Formula, experimental value, Functional, Mass enhancement by DMFT, "Electronic heat capacity coefficient γ by DMFT, per formula unit [mJ/(mol K²)]", Instantaneous local moment by DMFT [μB], Lasting local moment by DMFT [μB], Paramagnet's gap by DMFT [eV]
beta-Mo2N, "Mo2N (phase not stated): band gap 0 eV (a metal, no gap)", "PBEsol+DMFT at 600 K, paramagnetic", 1.14, 5.8, 1.73, 0.10, 0.0